HSE06+SOC run on cubic AuIn₅S₈ (F-43m), valence-band holes finished: Seebeck coefficient at 600 K (doping 1e+18 per cm³) = 44 μV/K, Seebeck coefficient at 600 K (doping 1e+19 per cm³) = 568 μV/K, Seebeck coefficient at 600 K (doping 1e+20 per cm³) = 390 μV/K, Seebeck coefficient at 600 K (doping 1e+21 per cm³) = 190 μV/K
r2SCAN+SOC run on SrSiO3 (P-1), holes finished: Seebeck coefficient at 600 K (doping 1e+18 per cm³) = 725 μV/K, Seebeck coefficient at 600 K (doping 1e+19 per cm³) = 527 μV/K, Seebeck coefficient at 600 K (doping 1e+20 per cm³) = 327 μV/K, Seebeck coefficient at 600 K (doping 1e+21 per cm³) = 119 μV/K
HSE06+SOC run on orthorhombic CuInTeS (I2₁2₁2₁), valence-band holes finished: Seebeck coefficient at 600 K (doping 1e+18 per cm³) = 523 μV/K, Seebeck coefficient at 600 K (doping 1e+19 per cm³) = 334 μV/K, Seebeck coefficient at 600 K (doping 1e+20 per cm³) = 189 μV/K, Seebeck coefficient at 600 K (doping 1e+21 per cm³) = 95 μV/K
HSE06+SOC run on hexagonal CaIn₂ (P6₃/mmc), CB electrons finished: Seebeck coefficient at 600 K (doping 1e+18 per cm³) = -24 μV/K, Seebeck coefficient at 600 K (doping 1e+19 per cm³) = -24 μV/K, Seebeck coefficient at 600 K (doping 1e+20 per cm³) = -26 μV/K, Seebeck coefficient at 600 K (doping 1e+21 per cm³) = -35 μV/K
r2SCAN+SOC run on cubic Ba₂BiInO₆ (Fm-3m), CB electrons (remark: The undoped crystal's own electrons and holes change the coefficient by 10 μV/K or more up to 10¹⁸ per cm³ at 300 K, up to 10¹⁹ at 600 K and up to 10¹⁹ at 900 K, and the second set's often at heavier doping and lower temperature too. Those values hang on the gap, and on giving electrons and holes the same relaxation time. r2SCAN usually makes a gap too narrow. HSE06 gives these bands a gap of 0.89 eV) finished: Seebeck coefficient at 600 K (doping 1e+18 per cm³) = -83 μV/K, Seebeck coefficient at 600 K (doping 1e+19 per cm³) = -90 μV/K, Seebeck coefficient at 600 K (doping 1e+20 per cm³) = -46 μV/K
r2SCAN+SOC run on Al8SbAs7 (F-43m), holes finished: Seebeck coefficient at 600 K (doping 1e+18 per cm³) = 578 μV/K, Seebeck coefficient at 600 K (doping 1e+19 per cm³) = 382 μV/K, Seebeck coefficient at 600 K (doping 1e+20 per cm³) = 200 μV/K, Seebeck coefficient at 600 K (doping 1e+21 per cm³) = 78 μV/K
HSE06+SOC run on monoclinic Bi₃In₅S₁₂ (C2/m), CB electrons finished: Seebeck coefficient at 600 K (doping 1e+18 per cm³) = -620 μV/K, Seebeck coefficient at 600 K (doping 1e+19 per cm³) = -422 μV/K, Seebeck coefficient at 600 K (doping 1e+20 per cm³) = -226 μV/K, Seebeck coefficient at 600 K (doping 1e+21 per cm³) = -66 μV/K
HSE06+SOC run on monoclinic Mg₃SeS₂ (Cc), valence-band holes finished: Seebeck coefficient at 600 K (doping 1e+18 per cm³) = 736 μV/K, Seebeck coefficient at 600 K (doping 1e+19 per cm³) = 538 μV/K, Seebeck coefficient at 600 K (doping 1e+20 per cm³) = 341 μV/K, Seebeck coefficient at 600 K (doping 1e+21 per cm³) = 156 μV/K
HSE06+SOC run on tetragonal Tl₂TeBr₆ (P4/mnc), CB electrons finished: Seebeck coefficient at 600 K (doping 1e+18 per cm³) = -600 μV/K, Seebeck coefficient at 600 K (doping 1e+19 per cm³) = -404 μV/K, Seebeck coefficient at 600 K (doping 1e+20 per cm³) = -219 μV/K, Seebeck coefficient at 600 K (doping 1e+21 per cm³) = -78 μV/K
r2SCAN+SOC run on triclinic Sn₂GeF₆ (P-1), CB electrons finished: Seebeck coefficient at 600 K (doping 1e+18 per cm³) = -630 μV/K, Seebeck coefficient at 600 K (doping 1e+19 per cm³) = -432 μV/K, Seebeck coefficient at 600 K (doping 1e+20 per cm³) = -242 μV/K, Seebeck coefficient at 600 K (doping 1e+21 per cm³) = -86 μV/K
r2SCAN+SOC run on monoclinic InSb₂S₄Cl (C2/m), CB electrons finished: Seebeck coefficient at 600 K (doping 1e+18 per cm³) = -586 μV/K, Seebeck coefficient at 600 K (doping 1e+19 per cm³) = -388 μV/K, Seebeck coefficient at 600 K (doping 1e+20 per cm³) = -190 μV/K, Seebeck coefficient at 600 K (doping 1e+21 per cm³) = -43 μV/K
r2SCAN+SOC run on monoclinic MgSO₄·H₂O (C2/c), valence-band holes (remark: The holes are so heavy that they may hop rather than move in bands, which the calculation assumes) finished: Seebeck coefficient at 600 K (doping 1e+18 per cm³) = 822 μV/K, Seebeck coefficient at 600 K (doping 1e+19 per cm³) = 624 μV/K, Seebeck coefficient at 600 K (doping 1e+20 per cm³) = 426 μV/K, Seebeck coefficient at 600 K (doping 1e+21 per cm³) = 234 μV/K
r2SCAN+SOC run on CuAu-ordered copper indium telluride, CB electrons (remark: The undoped crystal's own electrons and holes change the coefficient by 10 μV/K or more up to 10¹⁹ per cm³ at 600 K and up to 10¹⁹ at 900 K, and the second set's often at heavier doping and lower temperature too. Those values hang on the gap, and on giving electrons and holes the same relaxation time. r2SCAN usually makes a gap too narrow. HSE06 gives these bands a gap of 0.63 eV) finished: Seebeck coefficient at 600 K (doping 1e+18 per cm³) = -189 μV/K, Seebeck coefficient at 600 K (doping 1e+19 per cm³) = -223 μV/K, Seebeck coefficient at 600 K (doping 1e+20 per cm³) = -94 μV/K
HSE06+SOC run on hexagonal KAs₄O₆(N₃) (P6/mmm), CB electrons finished: Seebeck coefficient at 600 K (doping 1e+18 per cm³) = -504 μV/K, Seebeck coefficient at 600 K (doping 1e+19 per cm³) = -310 μV/K, Seebeck coefficient at 600 K (doping 1e+20 per cm³) = -148 μV/K, Seebeck coefficient at 600 K (doping 1e+21 per cm³) = -92 μV/K
HSE06+SOC run on orthorhombic Ag₂SnTe₂Se (Cmc2₁), valence-band holes finished: Seebeck coefficient at 600 K (doping 1e+18 per cm³) = 139 μV/K, Seebeck coefficient at 600 K (doping 1e+19 per cm³) = 396 μV/K, Seebeck coefficient at 600 K (doping 1e+20 per cm³) = 226 μV/K, Seebeck coefficient at 600 K (doping 1e+21 per cm³) = 77 μV/K
r2SCAN+SOC run on orthorhombic CaInBr₃ (Cmcm), valence-band holes finished: Seebeck coefficient at 600 K (doping 1e+18 per cm³) = 651 μV/K, Seebeck coefficient at 600 K (doping 1e+19 per cm³) = 454 μV/K, Seebeck coefficient at 600 K (doping 1e+20 per cm³) = 261 μV/K, Seebeck coefficient at 600 K (doping 1e+21 per cm³) = 102 μV/K
HSE06+SOC run on monoclinic strontium pyroniobate (C2/m), CB electrons finished: Seebeck coefficient at 600 K (doping 1e+18 per cm³) = -766 μV/K, Seebeck coefficient at 600 K (doping 1e+19 per cm³) = -568 μV/K, Seebeck coefficient at 600 K (doping 1e+20 per cm³) = -369 μV/K, Seebeck coefficient at 600 K (doping 1e+21 per cm³) = -164 μV/K
HSE06+SOC run on Sr2AuSb (Fm-3m), electrons finished: Seebeck coefficient at 600 K (doping 1e+18 per cm³) = -623 μV/K, Seebeck coefficient at 600 K (doping 1e+19 per cm³) = -438 μV/K, Seebeck coefficient at 600 K (doping 1e+20 per cm³) = -259 μV/K, Seebeck coefficient at 600 K (doping 1e+21 per cm³) = -118 μV/K
r2SCAN+SOC run on AuAlTe2 (Ibam), electrons finished: Seebeck coefficient at 600 K (doping 1e+18 per cm³) = -405 μV/K, Seebeck coefficient at 600 K (doping 1e+19 per cm³) = -215 μV/K, Seebeck coefficient at 600 K (doping 1e+20 per cm³) = -74 μV/K
HSE06+SOC run on tetragonal RuIn₃ (P4₂/mnm), valence-band holes finished: Seebeck coefficient at 600 K (doping 1e+18 per cm³) = 487 μV/K, Seebeck coefficient at 600 K (doping 1e+19 per cm³) = 392 μV/K, Seebeck coefficient at 600 K (doping 1e+20 per cm³) = 209 μV/K, Seebeck coefficient at 600 K (doping 1e+21 per cm³) = 92 μV/K
HSE06+SOC run on Ni2In-type calcium hydride, valence-band holes finished: Seebeck coefficient at 600 K (doping 1e+18 per cm³) = 476 μV/K, Seebeck coefficient at 600 K (doping 1e+19 per cm³) = 280 μV/K, Seebeck coefficient at 600 K (doping 1e+20 per cm³) = 106 μV/K
r2SCAN+SOC run on alpha-alane (AlH₃), CB electrons finished: Seebeck coefficient at 600 K (doping 1e+18 per cm³) = -449 μV/K, Seebeck coefficient at 600 K (doping 1e+19 per cm³) = -256 μV/K, Seebeck coefficient at 600 K (doping 1e+20 per cm³) = -95 μV/K
r2SCAN+SOC run on monoclinic tin(II) monofluorophosphate (P2₁/c), valence-band holes finished: Seebeck coefficient at 600 K (doping 1e+18 per cm³) = 670 μV/K, Seebeck coefficient at 600 K (doping 1e+19 per cm³) = 472 μV/K, Seebeck coefficient at 600 K (doping 1e+20 per cm³) = 279 μV/K, Seebeck coefficient at 600 K (doping 1e+21 per cm³) = 114 μV/K
r2SCAN+SOC run on triclinic HfZr₃O₈ (P-1), valence-band holes finished: Seebeck coefficient at 600 K (doping 1e+18 per cm³) = 748 μV/K, Seebeck coefficient at 600 K (doping 1e+19 per cm³) = 550 μV/K, Seebeck coefficient at 600 K (doping 1e+20 per cm³) = 351 μV/K, Seebeck coefficient at 600 K (doping 1e+21 per cm³) = 153 μV/K
r2SCAN+SOC run on rhombohedral NaTlO₂ (R-3m), valence-band holes (remark: The undoped crystal's own electrons and holes change the coefficient by 10 μV/K or more up to 10¹⁹ per cm³ at 900 K, and the second set's often at heavier doping and lower temperature too. Those values hang on the gap, and on giving electrons and holes the same relaxation time. r2SCAN usually makes a gap too narrow. HSE06 gives these bands a gap of 1.80 eV) finished: Seebeck coefficient at 600 K (doping 1e+18 per cm³) = 848 μV/K, Seebeck coefficient at 600 K (doping 1e+19 per cm³) = 650 μV/K, Seebeck coefficient at 600 K (doping 1e+20 per cm³) = 455 μV/K, Seebeck coefficient at 600 K (doping 1e+21 per cm³) = 274 μV/K
r2SCAN+SOC run on rhombohedral CaSc₂TiO₆ (R3), valence-band holes finished: Seebeck coefficient at 600 K (doping 1e+18 per cm³) = 823 μV/K, Seebeck coefficient at 600 K (doping 1e+19 per cm³) = 625 μV/K, Seebeck coefficient at 600 K (doping 1e+20 per cm³) = 427 μV/K, Seebeck coefficient at 600 K (doping 1e+21 per cm³) = 232 μV/K
r2SCAN+SOC run on Cu2ZnSnTe2Se2 (C2), electrons (remark: The undoped crystal's own electrons and holes change the coefficient by 10 μV/K or more up to 10¹⁹ per cm³ at 300 K, up to 10¹⁹ at 600 K and up to 10²⁰ at 900 K, and the second set's often at heavier doping and lower temperature too. Those values hang on the gap, and on giving electrons and holes the same relaxation time. r2SCAN usually makes a gap too narrow. HSE06 gives these bands a gap of 0.50 eV) finished: Seebeck coefficient at 600 K (doping 1e+18 per cm³) = -76 μV/K, Seebeck coefficient at 600 K (doping 1e+19 per cm³) = -107 μV/K, Seebeck coefficient at 600 K (doping 1e+20 per cm³) = -115 μV/K, Seebeck coefficient at 600 K (doping 1e+21 per cm³) = -44 μV/K
HSE06+SOC run on NaGe3P3 (Pmc21), holes finished: Seebeck coefficient at 600 K (doping 1e+18 per cm³) = 664 μV/K, Seebeck coefficient at 600 K (doping 1e+19 per cm³) = 466 μV/K, Seebeck coefficient at 600 K (doping 1e+20 per cm³) = 270 μV/K, Seebeck coefficient at 600 K (doping 1e+21 per cm³) = 87 μV/K
r2SCAN+SOC run on monoclinic Ag₂In₂TeSe₃ (C2), CB electrons (remark: The undoped crystal's own electrons and holes change the coefficient by 10 μV/K or more up to 10¹⁸ per cm³ at 900 K, and the second set's often at heavier doping and lower temperature too. Those values hang on the gap, and on giving electrons and holes the same relaxation time. r2SCAN usually makes a gap too narrow. HSE06 gives these bands a gap of 0.85 eV) finished: Seebeck coefficient at 600 K (doping 1e+18 per cm³) = -245 μV/K, Seebeck coefficient at 600 K (doping 1e+19 per cm³) = -105 μV/K
HSE06+SOC run on HgP2 (R3m), holes finished: Seebeck coefficient at 600 K (doping 1e+18 per cm³) = 487 μV/K, Seebeck coefficient at 600 K (doping 1e+19 per cm³) = 554 μV/K, Seebeck coefficient at 600 K (doping 1e+20 per cm³) = 359 μV/K, Seebeck coefficient at 600 K (doping 1e+21 per cm³) = 158 μV/K
HSE06+SOC run on cubic ZnCo₂Se₄ (Fd-3m), CB electrons finished: Seebeck coefficient at 600 K (doping 1e+18 per cm³) = -727 μV/K, Seebeck coefficient at 600 K (doping 1e+19 per cm³) = -531 μV/K, Seebeck coefficient at 600 K (doping 1e+20 per cm³) = -334 μV/K, Seebeck coefficient at 600 K (doping 1e+21 per cm³) = -148 μV/K
r2SCAN+SOC run on orthorhombic Ba₂SrS₃ (Immm), CB electrons finished: Seebeck coefficient at 600 K (doping 1e+18 per cm³) = -591 μV/K, Seebeck coefficient at 600 K (doping 1e+19 per cm³) = -394 μV/K, Seebeck coefficient at 600 K (doping 1e+20 per cm³) = -204 μV/K, Seebeck coefficient at 600 K (doping 1e+21 per cm³) = -63 μV/K